Simulation summary

| Formula | Symmetry | Method | Remark | Result |
|---|---|---|---|---|
| a-Ge0.05P0.15Te0.45S0.35 | - | r²SCAN+rVV10 | a learned potential made the glass; the alloy has partly unmixed | vibrational entropy at 300 K 4.76 k_B per atom; zero-point energy (ZPE) 32.8 meV/atom |
| monoclinic ZnTeO4 | P2/c, no. 13 | first-order quasi-harmonic phonons in HSE06 (with r²SCAN's k-mesh correction) | - | average linear thermal expansion coefficient at 300 K (HSE06) 11.6 10⁻⁶/K; mean linear thermal expansion coefficient from 300 to 1000 K calculated with HSE06 13.0 10⁻⁶/K; mode-averaged Gruneisen parameter ⟨γ⟩ from HSE06 at T = 300 K 1.55; isochoric temperature derivative of pressure at 300 K from the HSE06 hybrid functional 4.17 MPa/K; HSE06 bulk modulus (Reuss average) at 300 K 112.3 GPa; specific heat at constant pressure at 300 K calculated with HSE06 111.6 J/(mol K) |
| monoclinic La2AuP2O | C2/m, no. 12 | r2SCAN meta-GGA | - | E_hull 0.0 meV/atom; E_coh 5.44 eV atom⁻¹; electronic density of states at the Fermi level N(E_F) 0.03 per eV per atom; unrenormalised electronic heat capacity coefficient 0.42 mJ/(mol K²); crystallographic density D_x 7.22 g cm⁻³; ΔH_f (incl. SOC) -1.965 eV atom⁻¹ |
| Zr2PdGa3 | Cm | r2SCAN meta-GGA | - | E_hull 14 meV/atom; E_coh 4.72 eV atom⁻¹; electronic density of states at the Fermi level N(E_F) 0.43 per eV per atom; unrenormalised electronic heat capacity coefficient 6.06 mJ/(mol K²); crystallographic density D_x 7.89 g cm⁻³ |